Computed values

| Compound | Symmetry | Method | Unit cell volume (20 atoms) [Å³] | Volume per atom [Å³] |
|---|---|---|---|---|
| F$_6$PbRb$_2$Sr | No. 14 | r2SCAN+U | 409.2 | 20.46 |